- Sc2WN4 (#62): r2SCAN cell volume V 365.4 Å³, number of formula units Z 4
- body-centered cubic Sr: LDA unit cell volume 96.15 Å³, number of atoms in the cell 2, volume per atom 48.08 Å³
- YAg2B2C (#139): r2SCAN unit cell volume 164.8 Å³, number of atoms in the cell 12, volume per atom 13.73 Å³
- InGaAlN3 (#156): r2SCAN cell volume (Z = 1) 74.53 Å³
- KSnSe3 (P-1): r2SCAN unit cell volume 322.2 Å³, number of formula units Z 2
- Ni5O6 (#12): r2SCAN conventional cell volume (22 atoms) 208.3 Å³, volume per atom 9.470 Å³
- CaSc2ZrO6 (R32): SevenNet-l3i5 (machine-learned potential) unit cell volume (hexagonal axes) 377.5 Å³, number of atoms in the cell 30
- EuVO4 (I41/amd): PBE unit-cell volume 345.4 Å³, number of atoms in the cell 24, volume per atom 14.39 Å³
- Pt5Se3S (P1): r2SCAN unit-cell volume 329.4 Å³, number of formula units Z 2
- TiTaC2 (#166): CHGNet 0.3.0 (machine-learned potential) volume of the conventional unit cell (hexagonal axes, Z = 6) 258.5 Å³
- Li2SrSe2 (#164): HSE06 unit cell volume (Z = 1) 115.5 Å³
- InVO4 (#88): HSE06 unit cell volume 263.2 Å³, number of formula units Z 4, volume per atom 10.97 Å³
- NiAl (R-3m): LDA conventional cell volume (hexagonal axes) 68.24 Å³, number of atoms in the cell 6
- GaAlSe3 (#9): r2SCAN conventional cell volume 507.4 Å³, number of formula units Z 4
- MgWSe4 (C2/c): r2SCAN+rVV10 unit-cell volume (Z = 4) 596.5 Å³
- InGaAl2O6 (#8): LDA cell volume V 202.2 Å³, number of formula units Z 2, volume per atom 10.11 Å³
- marcasite-type NiAs2: PET-OMat-S (machine-learned potential) cell volume V 99.39 Å³, number of atoms in the cell 6
- Tl2BaSiS4 (#121): PBE unit cell volume 448.6 Å³, number of formula units Z 2
- Sr7CrTa4V4O24 (#1): r2SCAN+U unit cell volume (Z = 1) 494.0 Å³
- Pt2Li (#227): HSE06 volume of the unit cell 400.3 Å³, number of formula units Z 8
- Pd2NiSn4 (#166): HISS unit cell volume (hexagonal axes, 21 atoms) 416.9 Å³
- Mg3Zn5S7Se (#156): PBEsol cell volume (16 atoms) 333.0 Å³
- La2W (I4/mmm): PBEsol unit-cell volume 166.1 Å³, number of formula units Z 2, volume per atom 27.69 Å³
- SnPtS4 (#74): r2SCAN unit cell volume (Z = 4) 534.0 Å³
- berthierite (FeSb2S4): RPBE unit cell volume 746.8 Å³, number of formula units Z 4, volume per atom 26.67 Å³
- Sr2CaSnTe3Se (#6): PBEsol unit-cell volume 259.0 Å³, number of formula units Z 1
- Pd7InBi2P2 (I4/mmm): r2SCAN volume of the unit cell 458.9 Å³, number of atoms in the cell 24
- RbPd3GeSi (#46): r2SCAN volume of the conventional unit cell (Z = 4) 454.1 Å³, volume per atom 18.92 Å³
- Hg2CdTe3 (Cc): r2SCAN unit-cell volume 850.1 Å³, number of formula units Z 4
- Ba2LuPO6 (#225): PBEsol conventional cell volume 497.9 Å³, number of atoms in the cell 40
- Ru3MoN2 (#156): PBEsol volume of the unit cell (6 atoms) 66.28 Å³
- LaFI2 (#194): PBEsol+D3(BJ) unit cell volume (8 atoms) 225.1 Å³, volume per atom 28.14 Å³